DFT results

According to r2SCAN, Ga4In4Mg in I4/mmm, tetragonal has a L* of 96, a CIELAB a* (+ red, − green) of 0.00, a CIE 1976 b* coordinate of 0.00 and a C* value in CIELAB color space of 0.00. According to r2SCAN, Pd4AgAl in C2/m has an enthalpy of formation of -0.44 eV/atom. According to Hartree-Fock, Al4Ga2AsSb5 in P3m1, trigonal has a theoretical direct band gap of 6.029 eV. At the r2SCAN level, HfPt2Ga2 in Pmmn shows a spectral reflectance R(λ) at 450 nm of 49 %, a spectral reflectance R(λ) at 550 nm of 51 %, a spectral reflectance R(λ) at 633 nm of 49 % and a spectral reflectance R(λ) at 650 nm of 49 %. According to r2SCAN+U, CoPO5H in P-1, triclinic has a net spin moment of 0.00 μB/atom. According to r2SCAN+rVV10, KDy(C2O4)(SO4)·H2O(001) in P2_1/c, monoclinic (O termination above 2 H (out of DyH2), O, S, 2 O, O, Dy (out of DyH2) and O) has an O surface-atom displacement along the outward normal, referenced to the slab center of -0.33 Å. At the r2SCAN level, ZrInAuS3 in Cmcm, orthorhombic shows a bulk modulus divided by modulus of rigidity of 2.10, a longitudinal sound velocity of 4.01 km s⁻¹, a S-wave velocity VS of 2.16 km s⁻¹, an average sound velocity of 2.42 km s⁻¹, a θD of 253 K and a minimum lattice thermal conductivity of 0.58 W/m·K. At the vdW-DF3-opt1 level, ordered SrMgZn0.5Hg1.5Si2 in Cm, monoclinic shows an enthalpy of formation of -0.22 eV/atom. At the r2SCAN level, Sn2ZnLi2 in I4_1/amd, tetragonal shows a L* of 77, a CIELAB a* (+ red, − green) of 2, a CIE 1976 b* coordinate of -4 and a C* value in CIELAB color space of 5. According to TM, MgB2GeO6 in R-3, rhombohedral has a CBM effective mass of 1.05 mₑ. According to r2SCAN, Ti2RuS4 in C2/m has a mean Bader atomic volume of titanium of 9.2 Å³, a mean Bader atomic volume of ruthenium of 13.8 Å³ and a mean Bader atomic volume of sulfur of 20.5 Å³. According to r2SCAN, TaTi4Hf3N8 in R-3m, rhombohedral has a bare intraband plasma frequency ħω_p of 7.03 eV, a lowest plasmon frequency of 15.53 eV, a quasi-static Q_LSPR (−ε1/ε2) at 633 nm of 3.6, a solar absorptance of an opaque sample of 18 %, a visible light transmission (VLT) through a 10 nm film of 59 % and a width of the hyperbolic frequency range of 0.00 eV.